Computed values

Cs2PbGeI6 [Fm-3m] / r2SCAN+rVV10 / cell volume V (40 atoms) 1792 Å³
ScTi$_{3}$Ni$_{3}$Pt$_{9}$ [P4/mmm] / DFT-r2SCAN / unit cell volume (16 atoms) 229.9 Å³ / volume per atom 14.37 Å³
Sr$_{3}$Ir$_{5}$Te$_{13}$ [C2/m] / DFT-PBEsol / conventional cell volume (84 atoms) 2334 Å³
TiWAl$_{6}$ [C2/m] / optB88-vdW / unit cell volume 247.2 Å³ / number of formula units Z 2
CuBe$_{2}$BS$_{4}$ [Pmn2$_{1}$] / DFT-r2SCAN / cell volume 228.6 Å³ / number of formula units Z 2
phenacite-type Ge$_{3}$N$_{4}$ / DFT-PBEsol / volume of the conventional unit cell (14 atoms) 173.0 Å³ / volume per atom 12.36 Å³
TiCoPtAl [F-43m] / r2SCAN+rVV10 / unit cell volume 221.9 Å³ / number of formula units Z 4
Sc2TiInN [P4/mmm] / DFT-r2SCAN / cell volume (Z = 1) 83.54 Å³ / volume per atom 16.71 Å³
Hf$_{2}$ZrTiSi$_{4}$ [Pm] / SevenNet-0 (machine-learned potential) / unit cell volume 134.7 Å³ / number of formula units Z 1 / volume per atom 16.84 Å³
tetragonal LaOCl [P4/nmm] / HSEsol / unit cell volume 113.5 Å³ / number of formula units Z 2
MgCu$_{2}$SiS$_{3}$Se [Cm] / DFT-HSE06 / conventional cell volume 314.0 Å³ / number of formula units Z 2
GaSbSe4 [P-42c] / HSE06+D3 / volume of the unit cell (12 atoms) 389.0 Å³
InGaS$_{3}$ [Cc] / DFT-PBEsol / unit cell volume (20 atoms) 474.2 Å³ / volume per atom 23.71 Å³
Zn$_{2}$GeS$_{4}$ [I$\bar{4}$2m] / DFT-PBE / volume of the unit cell 309.8 Å³ / number of atoms in the cell 14
Zr$_{2}$GeSiO$_{8}$ [P3m1] / MACE-MPA-0 (machine-learned potential) / unit cell volume 295.3 Å³ / number of formula units Z 1
LiZnP [F$\bar{4}$3m] / HSEsol / unit cell volume 183.1 Å³ / number of atoms in the cell 12 / volume per atom 15.26 Å³